Simulation summary

r2SCAN run on lithium indium gallium telluride Li3In2GaTe6 in I-42d, #122, (110) surface plane finished: surface energy = 0.33 J/m²
r2SCAN run on potassium iron aluminum hydride KFeAlH6 in P312, #149 finished: energy to give off H2 = 0.24 eV per molecule, mass that the first step gives off as H2 = 2.76 %
r2SCAN run on Ti-W-Al compound Ti6WAl5 in Cmmm, #65 finished: mean Bader basin volume (Ti) = 12.3 Å³, mean Bader basin volume (W) = 26.3 Å³, mean Bader basin volume (Al) = 18.5 Å³
r2SCAN+rVV10 run on potassium holmium erbium telluride K2HoErTe4 in P2/m, #10 finished: formation energy = -1.64 eV per atom
r2SCAN+rVV10 run on potassium thallium calcium chloride KTl2CaCl5 in Cmc21, #36 finished: quadrupole coupling size (Ca) = 1.17 MHz, highest NQR line (Ca) = 0.246 MHz
r2SCAN run on Na7O2I2Cl in I4/mmm, #139 finished: electron density of states mass = 0.34 m_e, effective density of conduction states at 300 K = 5.1e+18 per cm³, distance to the next conduction band = 1.30 eV, hole mass = 8.2 m_e, hole density of states mass = 10 m_e, effective density of valence states at 300 K = 8.2e+20 per cm³
LDA run on Pt-Al compound PtAl4 in I4/mmm, #139 finished: lowest optical phonon at the zone centre (negative if imaginary) = 70.79 cm⁻¹
r2SCAN + spin-orbit coupling run on Na5CuO2Se in P4/mmm finished: valence spin splitting = 0.00 meV, valence spin splitting coefficient α = 0.00 eV Å, conduction spin splitting = 0.00 meV, conduction spin splitting coefficient α = 0.00 eV Å
r2SCAN run on SrAg2BiF8 in P-1 finished: sizes of spin moments (with spin-orbit coupling, Ag) = 0.32 μB, net spin moment (with spin-orbit coupling) = 0.97 μB per formula unit
r2SCAN run on Y3RhPt2ZnSn2 in Amm2, #38 finished: field gradient Vzz (Rh) = 6.29 ×10²¹ V/m², field gradient's asymmetry (Rh) = 0.55, field gradient Vzz (Zn) = 0.50 ×10²¹ V/m², quadrupole coupling size (Zn) = 1.46 MHz, highest NQR line (Zn) = 0.438 MHz
HSE06 + spin-orbit coupling run on scandium gold germanide ScAuGe in P63mc, #186 finished: undoped Seebeck coefficient (300 K) = -11 μV/K, undoped Seebeck coefficient (600 K) = -1 μV/K, undoped Seebeck coefficient (900 K) = 10 μV/K
r2SCAN+rVV10 shifted to the HSE06 gap run on C16H16N4O in P-1, #2 finished: computed onset above band gap = 0.11 eV, onset of direct absorption at 10 per μm = 3.18 eV, direct absorption at 589 nm = 0.00 per μm, efficiency of an ideal solar cell 0.5 μm thick by direct absorption = 2.9 %
r2SCAN run on silver gold antimonide Ag6AuSb in P4/mmm, #123 finished: reflectance (450 nm) = 55 %, reflectance (550 nm) = 72 %, reflectance (633 nm) = 77 %, reflectance (650 nm) = 77 %
r2SCAN run on strontium iridium indium antimonide Sr2Ir4InSb3 in P-4m2, #115 finished: formation energy = -0.56 eV per atom
r2SCAN run on ThAu2Al2 in P4/nmm finished: states at Fermi level with spin-orbit coupling = 0.39 per eV per atom
PET-OMat-S (machine-learned potential) run on CaPt7Bi2P2 in I4/mmm, Co substituting for Pt (12-fold site), 1 in 14 finished: substitution energy = 1.78 eV